Simulation summary

## La2Ni3Zn2 (No. 12)
r2SCAN meta-GGA results
bulk modulus: 82 GPa

## Mg6NiPt5 (No. 65)
r2SCAN meta-GGA results
bulk modulus: 130 GPa

## C9H16O4 (P-1)
r2SCAN+rVV10 results
bulk modulus: 15 GPa

## rubidium lanthanum tantalate (No. 123)
r2SCAN meta-GGA results
bulk modulus: 87 GPa